Simulation summary

[r²SCAN+rVV10] Rb₂MgBrCl₃ (No. 71): ΔE_hull = 40 meV/atom, E_coh per atom = 3.45 eV/atom, density = 3.02 g/cm3
[r²SCAN+rVV10] Cs₈Au₃Cl₄ (No. 12): ΔE_hull = 81 meV/atom, E_coh per atom = 2.83 eV/atom, density = 4.27 g/cm3, ΔH_f (incl. SOC) = -1.277 eV/atom